DFT results

MgZr2Pt9 (P4/mmm)
functional: r²SCAN
average atomic basin volume of magnesium from Bader analysis: 5.0 Å3
average atomic basin volume of zirconium from Bader analysis: 11.3 Å3
average atomic basin volume of platinum from Bader analysis: 18.1 Å3

CuAlCOCl4 (No. 2)
functional: r2SCAN+rVV10
average atomic basin volume of copper from Bader analysis: 14.3 Å3
average atomic basin volume of aluminum from Bader analysis: 4.6 Å3
average atomic basin volume of carbon from Bader analysis: 11.9 Å3
average atomic basin volume of oxygen from Bader analysis: 18.8 Å3
average atomic basin volume of chlorine from Bader analysis: 32.5 Å3

In2ZrS3 (No. 11)
functional: r2SCAN+rVV10
average atomic basin volume of indium from Bader analysis: 26.9 Å3
average atomic basin volume of zirconium from Bader analysis: 12.5 Å3
average atomic basin volume of sulfur from Bader analysis: 26.9 Å3

Ba2HfF8 (Cm)
functional: r²SCAN
average atomic basin volume of barium from Bader analysis: 23.1 Å3
average atomic basin volume of hafnium from Bader analysis: 9.7 Å3
average atomic basin volume of fluorine from Bader analysis: 14.2 Å3

Ca2Pt3In (No. 166)
functional: r²SCAN
average atomic basin volume of calcium from Bader analysis: 13.4 Å3
average atomic basin volume of platinum from Bader analysis: 24.7 Å3
average atomic basin volume of indium from Bader analysis: 18.5 Å3

CeRuIn5 (No. 123)
functional: r²SCAN
average atomic basin volume of cerium from Bader analysis: 22.1 Å3
average atomic basin volume of ruthenium from Bader analysis: 21.9 Å3
average atomic basin volume of indium from Bader analysis: 24.3 Å3

Ti5Rh6Ga (No. 71)
functional: r²SCAN
average atomic basin volume of titanium from Bader analysis: 9.6 Å3
average atomic basin volume of rhodium from Bader analysis: 19.1 Å3
average atomic basin volume of gallium from Bader analysis: 11.8 Å3

Pt2GaCrO8 (Cmmm)
functional: r²SCAN
average atomic basin volume of platinum from Bader analysis: 11.8 Å3
average atomic basin volume of gallium from Bader analysis: 7.0 Å3
average atomic basin volume of chromium from Bader analysis: 6.9 Å3
average atomic basin volume of oxygen from Bader analysis: 10.7 Å3

CaMgAu5 (No. 119)
functional: r²SCAN
average atomic basin volume of calcium from Bader analysis: 13.4 Å3
average atomic basin volume of magnesium from Bader analysis: 5.7 Å3
average atomic basin volume of gold from Bader analysis: 23.4 Å3

Cu3InS4 (No. 31)
functional: r²SCAN
average atomic basin volume of copper from Bader analysis: 13.2 Å3
average atomic basin volume of indium from Bader analysis: 18.3 Å3
average atomic basin volume of sulfur from Bader analysis: 23.8 Å3

Y3Ag2Zn7 (No. 166)
functional: r²SCAN
average atomic basin volume of yttrium from Bader analysis: 16.9 Å3
average atomic basin volume of silver from Bader analysis: 20.5 Å3
average atomic basin volume of zinc from Bader analysis: 18.5 Å3

C14H15BrN2O (No. 2)
functional: r2SCAN+rVV10
average atomic basin volume of carbon from Bader analysis: 9.4 Å3
average atomic basin volume of hydrogen from Bader analysis: 6.5 Å3
average atomic basin volume of oxygen from Bader analysis: 18.4 Å3
average atomic basin volume of nitrogen from Bader analysis: 11.2 Å3
average atomic basin volume of bromine from Bader analysis: 33.5 Å3

Mn5Rh6Ga (No. 71)
functional: r²SCAN
average atomic basin volume of manganese from Bader analysis: 10.4 Å3
average atomic basin volume of rhodium from Bader analysis: 17.3 Å3
average atomic basin volume of gallium from Bader analysis: 11.3 Å3

YSc3Hf2N6 (C2/m)
functional: r²SCAN
average atomic basin volume of yttrium from Bader analysis: 11.9 Å3
average atomic basin volume of scandium from Bader analysis: 9.0 Å3
average atomic basin volume of hafnium from Bader analysis: 11.0 Å3
average atomic basin volume of nitrogen from Bader analysis: 13.7 Å3

CaSb4O4(SO4)2(OH)2·2H2O (C2/c)
functional: r2SCAN+rVV10
average atomic basin volume of calcium from Bader analysis: 11.5 Å3
average atomic basin volume of antimony from Bader analysis: 19.2 Å3
average atomic basin volume of hydrogen from Bader analysis: 1.6 Å3
average atomic basin volume of sulfur from Bader analysis: 3.6 Å3
average atomic basin volume of oxygen from Bader analysis: 14.8 Å3

CuScSe2 (No. 12)
functional: r²SCAN
average atomic basin volume of copper from Bader analysis: 13.8 Å3
average atomic basin volume of scandium from Bader analysis: 10.8 Å3
average atomic basin volume of selenium from Bader analysis: 29.8 Å3